compound	method	remark	valence offset (film less substrate) [eV]	conduction offset (film less substrate) [eV]
R-3m Sr3P2O8(0001) on Fm-3m K2Se(111)	r2SCAN+rVV10 with HSE06 band edges	-	-1.84	2.73
I4̄2d ZnSiAs₂ (101) with a C2/m Ga₂O₃ (100) overlayer	r2SCAN+rVV10 with HSE06 band edges	-	-2.80	-0.33
Cmcm CaPtO3(010) on P-3m1 SnS2(0001)	r2SCAN+rVV10 with HSE06 band edges	-	0.800	1.63
F-43m CuBr(110) on P-4m2 Ga2AsP(112) [zincblende (110)], fit 2	r2SCAN+rVV10	not checked against measurements	0.31	-0.21
I4₁/amd TiO₂ (112) with a P4/nmm SnO (001) overlayer	r2SCAN+rVV10 with HSE06 band edges	-	3.32	-0.03
Pmn21 Ag3PSe4(110) on P21/m TiS3(101)	r2SCAN+rVV10 with HSE06 band edges	-	-0.0251	0.216
Pnma SrCO₃ (101) with a P1̄ HfZrO₄ (001) [baddeleyite (001)] overlayer	r2SCAN+rVV10 with HSE06 band edges	-	0.74	-0.29
I4̄2d ZnSnAs₂ (110) with a P4̄m2 AlInAs₂ (112) [zincblende (110)] overlayer, fit 2	HSE06	not checked against measurements	-0.25	0.51
F4̄3m InP (100) with a Pnnm RuP₂ (101) overlayer	r2SCAN+rVV10 with HSE06 band edges	-	0.337	0.000628
P2₁ HfZrO₄ (102̄) [ferroelectric hafnia (210)] with a C2/c SnNb₂O₆ (100) overlayer	r2SCAN+rVV10 with HSE06 band edges	-	1.46	-1.78
P3̄m1 TiS₂ (0001) with a P6₃/mmc YSF (0001) overlayer	r2SCAN+rVV10 with HSE06 band edges	-	-0.16	2.76
C2/c Ta₂O₅ (100) with an I4/mmm Bi₂O₂Te (112) overlayer	r2SCAN+rVV10 with HSE06 band edges	-	3.75	-0.732